Computed values

- orthorhombic manganese orthogermanate (#55), temp. 600 K: r2SCAN+U cubic anharmonic force as a percentage of the harmonic force at classical thermal displacements 20, four-phonon percentage of the total scattering rate of heat-carrying phonons 10, coherence contribution to lattice thermal conductivity in percent 18
- orthorhombic LiAc4CuO8 (#65): r2SCAN electron effective mass along the a axis 0.93 m_0, electron mass parallel to the c-axis 0.93 m_0
- Cs2AgNpI6 (P-3m1): r2SCAN+U zz component of the I electric-field-gradient tensor in its principal axis system -10.8 ×10²¹ V/m², I quadrupolar asymmetry parameter η_Q 0.95, I quadrupolar coupling magnitude 179 MHz, position of the highest-frequency peak in the iodine NQR spectrum 47.8 MHz
- orthorhombic Cs3NaTe2 (#72): r2SCAN+rVV10 zz component of the Na electric-field-gradient tensor in its principal axis system -0.163 ×10²¹ V/m², Na quadrupolar asymmetry parameter η_Q 0.02, Na quadrupolar coupling magnitude 0.409 MHz, position of the highest-frequency peak in the sodium NQR spectrum 0.204 MHz, zz component of the Te electric-field-gradient tensor in its principal axis system 6.26 ×10²¹ V/m², Te quadrupolar asymmetry parameter η_Q 0.63
- tetragonal Co3CuAl2 (#99): HSE06 (remark: doubtful: it relaxed to a cell whose proportions differ from the given one's by over 8%) elastic stiffness constant C13 91.40 GPa, elastic stiffness constant C33 175.5 GPa, elastic stiffness constant C44 95.29 GPa, largest local magnetic moment (spin contribution) 1.868 μ_B, ν_VRH 0.272, isotropic aggregate V_P 5.661 km/s
- monoclinic Li3Sc2PuSe6 (#12): r2SCAN size of the spin moment per plutonium atom with spin-orbit interaction included 4.59 μ_B
- zinc-blende BeTe(110)/cubic BaO(100) heterointerface: r2SCAN+rVV10 with HSE06 band edges hole barrier from BeTe into BaO -1.03 eV, electron barrier from BaO into BeTe -1.87 eV
- rhombohedral AlCrO3 (#161), temperature: 300: r2SCAN+U four-phonon contribution to the total scattering rate of heat-carrying phonons at room temperature (BTE, r2SCAN+U) 2.2 %, phonon mean free path at 50% cumulative lattice thermal conductivity at room temperature (BTE, r2SCAN+U) 80.8 nm